Calculated properties

Q: What does r²SCANh give for Ti3O(CO3)5 (space group P1)?
A: The unit cell volume is 823.0 Å³, the number of formula units Z is 3 and the volume per atom is 11.43 Å³.

Q: What does r²SCAN+U give for SrW2O6 (space group C2/m)?
A: The cell volume (18 atoms) is 259.0 Å³ and the volume per atom is 14.39 Å³.

Task: estimate the rMS-RPBEl result for tilasite (CaMgAsO$_{4}$F).
Answer: volume of the conventional unit cell (32 atoms) 414.3 Å³

Task: estimate the r2SCAN meta-GGA result for CuRh2Se4 (space group Fd-3m).
Answer: cell volume (Z = 8) 1095 Å³

Task: estimate the r2SCAN meta-GGA result for MgZrH4 (space group R3m).
Answer: unit cell volume (hexagonal axes) 480.6 Å³ and number of atoms in the cell 54

Task: estimate the r2SCAN meta-GGA result for SrCa$_{4}$Zn$_{2}$ (space group P2$_{1}$/m).
Answer: unit cell volume 484.8 Å³ and number of atoms in the cell 14

Task: estimate the vdW-DF2 result for alpha-cesium antimony chloride (space group P321).
Answer: cell volume V (Z = 1) 491.1 Å³ and volume per atom 35.08 Å³

Task: estimate the r2SCAN meta-GGA result for Nd$_{2}$Fe$_{14}$Co$_{3}$C$_{3}$ (space group R$\bar{3}$m).
Answer: cell volume V (hexagonal axes) 843.5 Å³ and number of atoms in the cell 66

Task: estimate the AM05 result for BaMn2P2 (space group I4/mmm).
Answer: volume of the conventional unit cell 177.2 Å³, number of atoms in the cell 10 and volume per atom 17.72 Å³

Task: estimate the PET-OMAD-S (machine-learned potential) result for antiperovskite Sr$_{3}$NSb.
Answer: unit cell volume (Z = 1) 135.1 Å³

Task: estimate the DFT (PBE) result for L12 PtNi$_{3}$.
Answer: cell volume V 48.88 Å³ and number of atoms in the cell 4

Q: What does DFT-LDA give for ordered Ta$_{0.5}$Nb$_{0.5}$C (space group P$\bar{6}$m2)?
A: The cell volume V is 44.33 Å³ and the number of atoms in the cell is 4.

Q: What does PET-OMat-S (machine-learned potential) give for YCu$_{4}$Ga (space group Cmmm)?
A: The conventional cell volume (Z = 2) is 184.5 Å³.

Task: estimate the OFR2 result for TiCd$_{2}$ (space group P4/nmm).
Answer: volume of the conventional unit cell (6 atoms) 114.8 Å³

Task: estimate the r²SCAN+rVV10 result for Tl$_{2}$SnS$_{3}$ (space group C2/m).
Answer: unit-cell volume 628.1 Å³ and number of atoms in the cell 24

Q: What does r2SCAN meta-GGA give for Sr$_{2}$AgBi (space group Fm$\bar{3}$m)?
A: The cell volume V is 516.7 Å³ and the number of formula units Z is 4.

Task: estimate the HSE06 hybrid DFT result for La$_{2}$GaAl$_{4}$Si (space group Amm2).
Answer: unit-cell volume 343.2 Å³, number of atoms in the cell 16 and volume per atom 21.45 Å³

Task: estimate the DFT (PBE) result for Al2PAs (space group P-4m2).
Answer: unit-cell volume 177.7 Å³ and number of formula units Z 2

Task: estimate the r²SCAN+U result for CaMoF$_{6}$ (space group P4$_{2}$/nnm).
Answer: unit cell volume (Z = 4) 580.5 Å³ and volume per atom 18.14 Å³

Q: What does DFT (PBEsol) give for BiSbV$_{2}$O$_{8}$ (space group P2)?
A: The unit-cell volume is 188.0 Å³ and the number of atoms in the cell is 12.

Q: What does r2SCAN meta-GGA give for Ni$_{3}$AlSi$_{2}$ (space group P$\bar{3}$m1)?
A: The cell volume V is 66.48 Å³, the number of formula units Z is 1 and the volume per atom is 11.08 Å³.

Task: estimate the vdW-DF3-opt1 result for SnS$_{3}$ (space group P4/mmm).
Answer: volume of the conventional unit cell 81.57 Å³, number of formula units Z 1 and volume per atom 20.39 Å³

Q: What does HSE06 hybrid DFT give for monoclinic bismuth oxide?
A: The conventional cell volume (Z = 4) is 341.2 Å³ and the volume per atom is 17.06 Å³.

Q: What does DFT (PBEsol) give for CoPd$_{3}$Ni$_{4}$ (space group I4/mmm)?
A: The cell volume V (Z = 2) is 193.7 Å³ and the volume per atom is 12.10 Å³.

Task: estimate the HSE06 hybrid DFT result for Al$_{5}$NAs$_{2}$Sb$_{2}$ (space group R3m).
Answer: volume of the conventional unit cell (hexagonal axes) 679.8 Å³ and number of formula units Z 3

Task: estimate the MACE-MPA-0+D3(BJ) (machine-learned potential) result for NaYSe$_{2}$ (space group R$\bar{3}$m).
Answer: conventional cell volume (hexagonal axes, 12 atoms) 298.4 Å³

Task: estimate the r2SCAN meta-GGA result for MnGaSi (space group P4/nmm).
Answer: unit-cell volume 72.42 Å³, number of atoms in the cell 6 and volume per atom 12.07 Å³

Q: What does DFT-LDA give for SnSiO$_{4}$ (space group C2)?
A: The unit-cell volume is 416.0 Å³ and the number of formula units Z is 4.

Q: What does DFT-LDA give for Fe$_{2}$Co$_{2}$Pd (space group I4mm)?
A: The conventional cell volume is 113.4 Å³ and the number of atoms in the cell is 10.

Task: estimate the DFT (PBEsol) result for Ta5VCN2 (space group P3m1).
Answer: unit cell volume (9 atoms) 116.0 Å³

Q: What does Stillinger-Weber (force field) give for Cd$_{2}$HgS$_{3}$ (space group P3m1)?
A: The unit cell volume is 149.6 Å³ and the number of formula units Z is 1.

Q: What does DFT (PBE) give for Ti$_{5}$Te$_{4}$ (space group I4/m)?
A: The unit-cell volume (Z = 2) is 388.0 Å³.